According to DFT-LDA, Mg3NiO4 (Cmmm) (remark: other calculations of this phase find no net moment) has a total spin moment of 2.0 μB per formula unit. According to DFT (r2SCAN), Mn22CoB6 (Fm-3m, cubic) has a total spin moment of 8.27 μB per formula unit. At the DFT (r2SCAN) level, Ag2Cr2PS6 (C2/m, monoclinic) shows a total spin moment of 0.00 μB per formula unit. According to DFT (r2SCAN), Li3Ag4F5 (P-3m1) has a total spin moment of 0.00 μB per formula unit. At the DFT (PBE) level, MnFe5Se6 (P-3m1, trigonal) (remark: another spin order may be lower) shows a total spin moment of 2.39 μB per formula unit. According to DFT (r2SCAN), ScCoIr (Imma, orthorhombic) has a total spin moment of 1.7 μB per formula unit. At the DFT (PBE) level, Nb4B3C (Cmcm, orthorhombic) shows a total spin moment of 0.00 μB per formula unit. At the hybrid DFT (HSE06) level, Nd2Pt2O7 (Fd-3m) (remark: 4f moments left out) shows a total spin moment of 0.00 μB per formula unit. According to DFT (r2SCAN), CaMgMn2Ge2 (P4mm, tetragonal) has a total spin moment of 0.00 μB per formula unit. At the DFT (r2SCAN) level, Cs2CoMn2S4 (C222, orthorhombic) (remark: the magnetic order is undecided) shows a total spin moment of 0.00 μB per formula unit. At the r2SCAN+U level, LiMnPO4 (I2_12_12_1, orthorhombic) shows a total spin moment of 0.00 μB per formula unit. According to r2SCAN+U, ilmenite-type NiMnO3 has a total spin moment of 1.0 μB per formula unit. At the r2SCAN+U level, CuSc2B4O10 (P2_1/c, monoclinic) shows a total spin moment of 0.00 μB per formula unit. According to DFT (PBEsol), Ca2MnSbO6 (C2/m) (remark: not the ground state) has a total spin moment of 4.0 μB per formula unit. According to DFT (r2SCAN), LuMnFeO4 (Imma) has a total spin moment of 0.00 μB per formula unit. According to DFT (r2SCAN), MoRu2 (Cmcm, orthorhombic) has a total spin moment of 0.00 μB per formula unit. According to DFT (r2SCAN), KTbGeS4 (P2_1, monoclinic) (remark: 4f moments left out) has a total spin moment of 0.00 μB per formula unit. According to r2SCAN+U, AgNi3Cl8 (P2/m) (remark: the magnetic order is undecided) has a total spin moment of 0.00 μB per formula unit. At the MN15-L level, Na2TiCrSe4 (P2/m, monoclinic) shows a total spin moment of 4.0 μB per formula unit. At the DFT (r2SCAN) level, GdMnFeSi2 (I-4m2, tetragonal) shows a total spin moment of 0.00 μB per formula unit. According to rMS-RPBEl, CoNiCu (P3m1) (remark: other calculations of this phase find no net moment) has a total spin moment of 2.43 μB per formula unit. At the r2SCAN+rVV10 level, CsAu3Ga2Sb2 (P-4m2, tetragonal) shows a total spin moment of 0.00 μB per formula unit. At the DFT-LDA level, LaMoO4 (I41/amd) (remark: another spin order may be lower) shows a total spin moment of 0.79 μB per formula unit. According to DFT (r2SCAN), Ta3W2Ge3C (P63/mcm) has a total spin moment of 0.00 μB per formula unit. According to r2SCAN+rVV10, AgNpBr5 (C2/c) has a total spin moment of 0.00 μB per formula unit. According to DFT (r2SCAN), Ti5VAlC3 (R3m, rhombohedral) (remark: another spin order may be lower) has a total spin moment of 1.02 μB per formula unit. According to r2SCAN+rVV10, MgAl2Te4 (I-4, tetragonal) has a total spin moment of 0.00 μB per formula unit. At the DFT (r2SCAN) level, Ba2RhGe (P4/nmm, tetragonal) shows a total spin moment of 0.47 μB per formula unit. According to r2SCAN+rVV10, K4Zr3Sn2S10 (P-1, triclinic) has a total spin moment of 0.00 μB per formula unit. At the DFT (PBEsol) level, Ni6ZnGe (P4/mmm, tetragonal) (remark: another spin order may be lower) shows a total spin moment of 1.43 μB per formula unit. According to DFT (r2SCAN), MnPtS2O8 (C2/m) (remark: doubtful: a missing or small moment may come from starting with too little spin, or none; another spin order may be lower) has a total spin moment of 4.99 μB per formula unit. According to DFT (PBE), Mn3B4 (Immm, orthorhombic) has a total spin moment of 2.11 μB per formula unit.